Calculated properties

HSE12s predicts that monoclinic Ag4Al7 [No. 12] has a calculated energy band gap of 0.00 eV.
GW (G₀W₀@HSE06) gives monoclinic AsSb2Se2 [No. 12] a calculated energy band gap of 0.44 eV.
rMGGAC gives SrTlO3 [Pm-3m] a calculated energy band gap of 0.00 eV.
HSE predicts that tetragonal BeBi4CdPb2 [No. 82] has a calculated energy band gap of 0.00 eV.